{"compound": "ZnInPTe", "space_group": "R3m, No. 160", "method": "optPBE-vdW", "unit cell volume (hexagonal axes, 12 atoms) [Å³]": 339.6}